r2SCAN shifted to the HSE06 gap predicts that monoclinic strontium bromate (Cc) has a refractive index extrapolated to infinite wavelength of 1.78, an optical permittivity ε_opt of 3.16, a real refractive index (589 nm) of 1.81, a long-wavelength birefringence of 0.089, a birefringence value (Δn) at λ = 589 nm of 0.095 and an Abbe number of 40.
r2SCAN shifted to the HSE06 gap gives trigonal SmYO2S (P3m1) a refractive index extrapolated to infinite wavelength of 2.16, an optical permittivity ε_opt of 4.68, a real refractive index (589 nm) of 2.22, a long-wavelength birefringence of 0.002, a birefringence value (Δn) at λ = 589 nm of 0.001 and an Abbe number of 29.
r2SCAN shifted to the HSE06 gap predicts that orthorhombic silica (Pnnm) has a refractive index extrapolated to infinite wavelength of 1.43, an optical permittivity ε_opt of 2.06, a real refractive index (589 nm) of 1.44, a long-wavelength birefringence of 0.001, a birefringence value (Δn) at λ = 589 nm of 0.001 and an Abbe number of 90. As measured, SiO2 (amorphous, fused quartz) has a refractive index of 1.46 (visible). As measured, SiO2 (phase not stated) has a size of the birefringence of 0.009. As measured, SiO2 (α-quartz, P3121) has an electronic permittivity of 2.4.
r2SCAN shifted to the HSE06 gap predicts that NaPTeO5 (P-1) has a refractive index extrapolated to infinite wavelength of 1.82, an optical permittivity ε_opt of 3.31, a real refractive index (589 nm) of 1.85, a long-wavelength birefringence of 0.152, a birefringence value (Δn) at λ = 589 nm of 0.169 and an Abbe number of 34.
r2SCAN+U+rVV10 shifted to the HSE06 gap gives monoclinic MgFe2Br8 (magnesium iron bromide) (C2/m) a refractive index extrapolated to infinite wavelength of 1.98, an optical permittivity ε_opt of 3.90, a real refractive index (589 nm) of 2.12, a long-wavelength birefringence of 0.153, a birefringence value (Δn) at λ = 589 nm of 0.239 and an Abbe number of 6.4.
r2SCAN shifted to the HSE06 gap predicts that Na3Ce2PuS6 (C2/m) has a refractive index extrapolated to infinite wavelength of 2.08, an optical permittivity ε_opt of 4.34, a real refractive index (589 nm) of 2.15, a long-wavelength birefringence of 0.155, a birefringence value (Δn) at λ = 589 nm of 0.192 and an Abbe number of 17.
r2SCAN+rVV10 shifted to the HSE06 gap predicts that CsMg2In2Cl7 (R32) has a refractive index extrapolated to infinite wavelength of 1.70, an optical permittivity ε_opt of 2.89, a real refractive index (589 nm) of 1.75, a long-wavelength birefringence of 0.002, a birefringence value (Δn) at λ = 589 nm of 0.006 and an Abbe number of 19.
r2SCAN shifted to the HSE06 gap gives cubic LiScCoSb (lithium scandium cobalt antimonide) (F-43m) a refractive index extrapolated to infinite wavelength of 4.20, an optical permittivity ε_opt of 17.7, a real refractive index (589 nm) of 5.49, an energy at which direct absorption first reaches 1 per micrometre of 1.63 eV, a calculated absorption onset relative to the band gap of 0.32 eV and an energy at which direct absorption first reaches 10 per micrometre of 1.65 eV.
r2SCAN+rVV10 shifted to the HSE06 gap predicts that tetragonal Tl2CdGeSe4 (I-42m) has a refractive index extrapolated to infinite wavelength of 2.93, an optical permittivity ε_opt of 8.60, a real refractive index (589 nm) of 3.51, a long-wavelength birefringence of 0.091, a birefringence value (Δn) at λ = 589 nm of 0.153 and an energy at which direct absorption first reaches 1 per micrometre of 2.12 eV.
r2SCAN+U shifted to the HSE06 gap gives LiNiPaO4 (Imma) a refractive index extrapolated to infinite wavelength of 1.94, an optical permittivity ε_opt of 3.78, a real refractive index (589 nm) of 1.98, a long-wavelength birefringence of 0.155, a birefringence value (Δn) at λ = 589 nm of 0.163 and an Abbe number of 38.
r2SCAN+rVV10 shifted to the HSE06 gap predicts that Li2SeO3 (P-1) has a refractive index extrapolated to infinite wavelength of 1.73, an optical permittivity ε_opt of 2.99, a real refractive index (589 nm) of 1.75, a long-wavelength birefringence of 0.161, a birefringence value (Δn) at λ = 589 nm of 0.172 and an Abbe number of 42.
r2SCAN shifted to the HSE06 gap gives Cs4OsO4 (I4/m) a refractive index extrapolated to infinite wavelength of 1.94, an optical permittivity ε_opt of 3.77, a real refractive index (589 nm) of 2.02, a long-wavelength birefringence of 0.130, a birefringence value (Δn) at λ = 589 nm of 0.129 and an energy at which direct absorption first reaches 1 per micrometre of 2.86 eV.
r2SCAN shifted to the HSE06 gap gives rhombohedral Rb2Sn(IO3)6 (R-3) a refractive index extrapolated to infinite wavelength of 1.96, an optical permittivity ε_opt of 3.83, a real refractive index (589 nm) of 2.01, a long-wavelength birefringence of 0.088, a birefringence value (Δn) at λ = 589 nm of 0.094 and an Abbe number of 25.
r2SCAN+rVV10 shifted to the HSE06 gap predicts that monoclinic KTlIn2Cl4 (potassium thallium indium chloride) (P2/m) has a refractive index extrapolated to infinite wavelength of 2.05, an optical permittivity ε_opt of 4.21, a real refractive index (589 nm) of 2.18, a long-wavelength birefringence of 0.004, a birefringence value (Δn) at λ = 589 nm of 0.010 and an energy at which direct absorption first reaches 1 per micrometre of 2.60 eV.
r2SCAN+rVV10 shifted to the HSE06 gap predicts that triclinic C16H14N4O2S (P-1) has a refractive index extrapolated to infinite wavelength of 1.85, an optical permittivity ε_opt of 3.43, a real refractive index (589 nm) of 1.92, a long-wavelength birefringence of 0.463, a birefringence value (Δn) at λ = 589 nm of 0.550 and an Abbe number of 17.
r2SCAN shifted to the HSE06 gap gives orthorhombic ordered Mg0.25Cd0.5Zn0.25O (Imma) a refractive index extrapolated to infinite wavelength of 2.09, an optical permittivity ε_opt of 4.36, a real refractive index (589 nm) of 2.17, a long-wavelength birefringence of 0.012, a birefringence value (Δn) at λ = 589 nm of 0.013 and an energy at which direct absorption first reaches 1 per micrometre of 3.23 eV.
r2SCAN shifted to the HSE06 gap gives trigonal Rb3LiCu2F9 (rubidium lithium copper fluoride) (P-3m1) a refractive index extrapolated to infinite wavelength of 2.33, an optical permittivity ε_opt of 5.45, a long-wavelength birefringence of 1.419, a birefringence value (Δn) at λ = 589 nm of 1.917 and an energy at which direct absorption first reaches 1 per micrometre of 1.08 eV.
r2SCAN+rVV10 shifted to the HSE06 gap predicts that Rb2PbCeS4 (P2/m) has a refractive index extrapolated to infinite wavelength of 2.43, an optical permittivity ε_opt of 5.88, a real refractive index (589 nm) of 2.77, a long-wavelength birefringence of 0.349, a birefringence value (Δn) at λ = 589 nm of 0.727 and an energy at which direct absorption first reaches 1 per micrometre of 1.78 eV.
r2SCAN+U shifted to the HSE06 gap predicts that monoclinic KFeCrF6 (potassium iron chromium fluoride) (C2/c) has a refractive index extrapolated to infinite wavelength of 1.46, an optical permittivity ε_opt of 2.13, a real refractive index (589 nm) of 1.47, a long-wavelength birefringence of 0.022, a birefringence value (Δn) at λ = 589 nm of 0.025 and an Abbe number of 56.
r2SCAN shifted to the HSE06 gap gives rhombohedral Tl2Zn3TcF12 (thallium zinc technetium fluoride) (R-3m) a refractive index extrapolated to infinite wavelength of 1.60, an optical permittivity ε_opt of 2.57, a real refractive index (589 nm) of 1.62, a long-wavelength birefringence of 0.011, a birefringence value (Δn) at λ = 589 nm of 0.013 and an Abbe number of 47.
r2SCAN+rVV10 shifted to the HSE06 gap predicts that monoclinic ordered Mn2In2Se2.5S2.5 (Cm) has a refractive index extrapolated to infinite wavelength of 2.61, an optical permittivity ε_opt of 6.82, a real refractive index (589 nm) of 2.87, a long-wavelength birefringence of 0.163, a birefringence value (Δn) at λ = 589 nm of 0.229 and an energy at which direct absorption first reaches 1 per micrometre of 2.27 eV.
r2SCAN+rVV10 shifted to the HSE06 gap gives monoclinic C9H10AgNO2 (P21) a refractive index extrapolated to infinite wavelength of 1.77, an optical permittivity ε_opt of 3.14, a real refractive index (589 nm) of 1.81, a long-wavelength birefringence of 0.122, a birefringence value (Δn) at λ = 589 nm of 0.136 and an Abbe number of 30.
r2SCAN+rVV10 shifted to the HSE06 gap predicts that monoclinic Rb2CaNpTe4 (rubidium calcium neptunium telluride) (P2/m) has a refractive index extrapolated to infinite wavelength of 2.47, an optical permittivity ε_opt of 6.12, a real refractive index (589 nm) of 2.73, a long-wavelength birefringence of 0.281, a birefringence value (Δn) at λ = 589 nm of 0.535 and an energy at which direct absorption first reaches 1 per micrometre of 1.46 eV.
r2SCAN+rVV10 shifted to the HSE06 gap predicts that trigonal CeHgBr6 (cerium mercury bromide) (P-31m) has a refractive index extrapolated to infinite wavelength of 2.12, an optical permittivity ε_opt of 4.48, a real refractive index (589 nm) of 2.34, a long-wavelength birefringence of 0.106, a birefringence value (Δn) at λ = 589 nm of 0.178 and an energy at which direct absorption first reaches 1 per micrometre of 2.39 eV.
r2SCAN+rVV10 shifted to the HSE06 gap predicts that orthorhombic RbGdCdS3 (rubidium gadolinium cadmium sulfide) (Cmcm) has a refractive index extrapolated to infinite wavelength of 2.19, an optical permittivity ε_opt of 4.81, a real refractive index (589 nm) of 2.29, a long-wavelength birefringence of 0.111, a birefringence value (Δn) at λ = 589 nm of 0.132 and an Abbe number of 16.
r2SCAN+rVV10 shifted to the HSE06 gap gives monoclinic CaLaAgTe3 (calcium lanthanum silver telluride) (P21/m) a refractive index extrapolated to infinite wavelength of 2.90, an optical permittivity ε_opt of 8.39, a real refractive index (589 nm) of 3.42, a long-wavelength birefringence of 0.154, a birefringence value (Δn) at λ = 589 nm of 0.172 and an energy at which direct absorption first reaches 1 per micrometre of 1.63 eV.
r2SCAN+rVV10 shifted to the HSE06 gap predicts that rhombohedral Rb3Dy3TeS8 (R-3m) has a refractive index extrapolated to infinite wavelength of 2.42, an optical permittivity ε_opt of 5.84, a real refractive index (589 nm) of 2.70, a long-wavelength birefringence of 0.244, a birefringence value (Δn) at λ = 589 nm of 0.420 and an energy at which direct absorption first reaches 1 per micrometre of 2.64 eV.
r2SCAN shifted to the HSE06 gap predicts that monoclinic alumina (C2/m) has a refractive index extrapolated to infinite wavelength of 1.60, an optical permittivity ε_opt of 2.57, a real refractive index (589 nm) of 1.61, a long-wavelength birefringence of 0.021, a birefringence value (Δn) at λ = 589 nm of 0.022 and an Abbe number of 77. In the lab, Al2O3 (amorphous) shows an electronic permittivity of 3.2. In the lab, Al2O3 (corundum, R-3c) shows a size of the birefringence of 0.008 (single crystal, visible). In the lab, Al2O3 (phase not stated) shows a refractive index of 1.76 (at 500 nm, bulk).
r2SCAN+rVV10 shifted to the HSE06 gap gives orthorhombic Ba3Bi4 intermetallic (Fdd2) a refractive index extrapolated to infinite wavelength of 3.83, an optical permittivity ε_opt of 14.7, a real refractive index (589 nm) of 3.31, a long-wavelength birefringence of 0.659, a birefringence value (Δn) at λ = 589 nm of 0.433 and an energy at which direct absorption first reaches 1 per micrometre of 0.68 eV.
r2SCAN shifted to the HSE06 gap + SOC predicts that monoclinic BaBi2B4O10 (P21/c) has a refractive index extrapolated to infinite wavelength of 1.98, an optical permittivity ε_opt of 3.93, a real refractive index (589 nm) of 2.03, a long-wavelength birefringence of 0.051, a birefringence value (Δn) at λ = 589 nm of 0.060 and an Abbe number of 28.
r2SCAN shifted to the HSE06 gap gives BiZn2SbO6 (R3) a refractive index extrapolated to infinite wavelength of 2.09, an optical permittivity ε_opt of 4.35, a real refractive index (589 nm) of 2.15, a long-wavelength birefringence of 0.017, a birefringence value (Δn) at λ = 589 nm of 0.024 and an Abbe number of 22.
r2SCAN shifted to the HSE06 gap predicts that Suzuki phase Li6MgBr8 has a refractive index extrapolated to infinite wavelength of 1.81, an optical permittivity ε_opt of 3.29, a real refractive index (589 nm) of 1.84, an Abbe number of 38, an energy at which direct absorption first reaches 1 per micrometre of 5.97 eV and a calculated absorption onset relative to the band gap of 0.02 eV.